Computed values

compound  space group  theory  result
Zn6HfO8  Fm-3m  SevenNet-l3i5 (machine-learned potential)  unit cell volume 671.1 Å³; number of formula units Z 4
NaS  No. 2  DFT-PBEsol  unit cell volume 95.95 Å³; number of atoms in the cell 4
GaAl₃P₃As  No. 160  DFT-r2SCAN  unit cell volume (hexagonal axes) 505.1 Å³; number of formula units Z 3; volume per atom 21.05 Å³
InAl₂As₂Sb  No. 156  PBEsol+D3(BJ)  volume of the unit cell 154.7 Å³; number of formula units Z 1
HgZnS2  R-3m  SevenNet-0 (machine-learned potential)  unit cell volume (hexagonal axes) 231.3 Å³; number of formula units Z 3; volume per atom 19.28 Å³
Pt₅Pb  No. 65  DFT-PBEsol  conventional cell volume 194.7 Å³; number of formula units Z 2
Cs₂ZrF₆  No. 164  DFT-PBEsol  conventional cell volume 173.3 Å³; number of atoms in the cell 9; volume per atom 19.25 Å³
As5O6F3  R3  DFT-PBE  unit-cell volume (hexagonal axes, 42 atoms) 1148 Å³; volume per atom 27.33 Å³
NaMnH₃  No. 166  r²SCAN+rVV10  cell volume V (hexagonal axes) 295.5 Å³; number of formula units Z 6; volume per atom 9.850 Å³
Zr₈Zn₂₄H  No. 123  DFT-r2SCAN  unit cell volume 527.0 Å³; number of formula units Z 1
Heusler-type Mn₃Si  -  DFT-PBE  unit-cell volume (16 atoms) 179.7 Å³
Cd₃ZnSe₄  No. 215  rev-vdW-DF2  unit cell volume (8 atoms) 222.8 Å³
Cd4ZnO5  R3m  DFT-PBEsol  unit cell volume (hexagonal axes) 455.4 Å³; number of atoms in the cell 30; volume per atom 15.18 Å³
Sb₂SSeTe  No. 160  PBE+D3(BJ)  conventional cell volume (hexagonal axes, Z = 3) 402.6 Å³
BaZnTiO4  P1  DFT-r2SCAN  volume of the unit cell 454.4 Å³; number of atoms in the cell 28; volume per atom 16.23 Å³
CuZr₂N₃  No. 166  DFT-r2SCAN  unit cell volume (hexagonal axes) 238.0 Å³; number of formula units Z 3
InGa₂Sb₃  No. 156  PET-OMat-S (machine-learned potential)  unit-cell volume (12 atoms) 386.9 Å³; volume per atom 32.24 Å³
CuZnS₂  No. 26  DFT-PBEsol  cell volume V (Z = 2) 145.2 Å³
orthorhombic AgCNS  Pnnm  MACE-MPA-0+D3(BJ) (machine-learned potential)  unit cell volume (16 atoms) 322.0 Å³
hexagonal ZnIn₂S₄  No. 164  r²SCAN+rVV10  volume of the conventional unit cell (14 atoms) 323.5 Å³; volume per atom 23.11 Å³
Na₂SnOsO₆  No. 14  r²SCANh  cell volume V 224.8 Å³; number of formula units Z 2
Pb₃Hg₂Se₅  No. 12  vdW-DF-cx  volume of the conventional unit cell (Z = 2) 535.7 Å³; volume per atom 26.79 Å³
HfSi₃C₂Ge₂  No. 156  DFT (LDA)  unit cell volume (Z = 1) 132.0 Å³
Sc₆Al₂O  No. 225  TM  volume of the conventional unit cell 683.0 Å³; number of atoms in the cell 36